scandium titanium nitride Sc2TiN3 (P-3m1) | DFT (PBEsol) | density of states within about 0.2 eV of the Fermi energy: 0.222 states/eV per atom | free-carrier plasma energy averaged over all directions: 4.518 eV | bare in-plane plasma frequency ω_p,ab: 5.035 eV | (ρλ)_avg over directions: 15.20 10⁻¹⁶ Ω m² | basal-plane ρλ: 12.34 10⁻¹⁶ Ω m² | ρ_0λ along c: 28.32 10⁻¹⁶ Ω m²
PrOI (P4/nmm) | r²SCAN+rVV10 | O-site V_zz: 0.55 ×10²¹ V/m² | O-site field-gradient asymmetry parameter: 0.00 | absolute value of the nuclear quadrupole coupling constant of oxygen: 0.342 MHz | highest nuclear quadrupole resonance frequency of oxygen: 0.103 MHz | I-site V_zz: -5.57 ×10²¹ V/m² | I-site field-gradient asymmetry parameter: 0.00
vanadium germanide VGe2 (P6_222) | DFT (r2SCAN) | K_0: 145 GPa
cubic antiperovskite Ni3CuN | DFT (r2SCAN) | E_form: -0.02 eV/atom
rubidium tungsten oxide Rb2WO4 (C2/m), F-on-O substitution, site 4i at 0.41 0 0.65 | r²SCAN with HSE06 band edges | (1+/0) thermodynamic transition level above the valence band edge: 3.93 eV | (1+/0) thermodynamic transition level below the conduction band edge: 2.25 eV | (0/1-) thermodynamic transition level above the valence band edge: 5.28 eV | (0/1-) thermodynamic transition level below the conduction band edge: 0.89 eV
Ti4VMn5 intermetallic (P4/mmm) | DFT (r2SCAN) | ħω_p (intraband, unscreened): 4.33 eV | lowest of the three principal unscreened plasma energies: 3.29 eV | lowest bulk plasmon energy: 9.84 eV | fraction of incident sunlight absorbed by an opaque specimen: 44 % | VLT (10 nm film): 26 % | hyperbolic bandwidth: 0.00 eV
PdC10N2H10Cl2 (P-1) | r²SCAN+rVV10 shifted to the HSE06 gap | n_∞: 1.84 | optical permittivity ε_opt: 3.38 | index of refraction n for 589 nm light: 1.89 | long-wavelength birefringence: 0.290 | birefringence (λ = 589 nm): 0.315 | Abbe number: 24
Ag2BeSiSe4 (I-4), Se vacancy | r²SCAN with HSE06 band edges | no. of unpaired electrons for defect charge +2: 0.00 | no. of unpaired electrons for defect charge 0: 0.00 | no. of unpaired electrons for defect charge -1: 1 | no. of unpaired electrons for defect charge -2: 0.00